First-principles data

Within HSE06, the (132) surface of Cd4BeTe5 [I-4] (terminated by Te over Cd4BeTe3, from the bulk band edges) is found to have a surface EA of 3.8 eV.
The (210) surface of Ba6ZrS8 [Fm-3m] (terminated by Ba2S2 (out of Ba4S2) over S, from the bulk band edges) was studied in r2SCAN+rVV10, where its surface EA equals 2.4 eV.
Within HISS, the (010) surface of Sr2FeO3 [Immm] (7.6 Å film) is found to have a surface EA of 1.2 eV.
Within r2SCAN, the (100) surface of cubic LaAlO3 [Pm-3m] (terminated by a half-occupied layer of LaO over AlO2, from the bulk band edges) is found to have a surface EA of 0.1 eV.
The (11-20) surface of RbCoBiCl6 [P312] (6.7 Å film) was studied in PBEsol, where its surface EA equals 5.1 eV.
The (110) surface of Pb4ZrTi3O12 [I4mm] (terminated by a half-occupied layer of O over Pb, from the bulk band edges) was studied in r2SCAN, where its surface EA equals 3.0 eV.
Within r2SCAN+rVV10, the (11-1) surface of C2H4O6P2Sn2 [P21/c] (ending in Sn (out of SnC) over O, O, half a plane of O, P, HO, Sn, H, H2PO2, C (out of SnC) and C, from the bulk band edges) is found to have a surface EA of 2.5 eV.
Within LDA, the (001) surface of NaHF2 [Pnnm] (5.2 Å film) is found to have a surface EA of 1.7 eV.
The (12-30) surface of AcCl3 [P6_3/m] (terminated by Cl over Cl, Ac and 2 Cl, from the bulk band edges) was studied in HSE06, where its surface EA equals 2.4 eV.
The (111) surface of SrO2 [C2/c] (terminated by O over Sr, O and O, from the bulk band edges) was studied in r2SCAN, where its surface EA equals 0.4 eV.
The (101) surface of MgSnP2 [I-42d] (terminated by a half-occupied layer of P over Mg, P and Sn, from the bulk band edges) was studied in r2SCAN, where its surface EA equals 3.2 eV.
Within HSE06, the (111) surface of Pb2(HF2)(PF6)F2 [P-1] (terminated by 3 F over PbF, from the bulk band edges) is found to have a surface EA of 2.1 eV.
Within r2SCAN+rVV10, the (112) surface of CaSn4Te5 [I4/mmm] (terminated by a half-occupied layer of CaTe over SnTe, from the bulk band edges) is found to have a surface EA of 3.5 eV.
The (20-1) surface of LaY3O6 [C2] (terminated by LaO2 over Y2O, from the bulk band edges) was studied in HSE06, where its surface EA equals 0.4 eV.
The (110) surface of columbite NiNb2O6 (terminated by O over O and NiNb, from the bulk band edges) was studied in r2SCAN+U, where its surface EA equals 3.8 eV.
The (10-10) surface of BaGa(BO3)F2 [P6_3/m] (terminated by a half-occupied layer of Ba over O, from the bulk band edges) was studied in r2SCAN, where its surface EA equals 0.4 eV.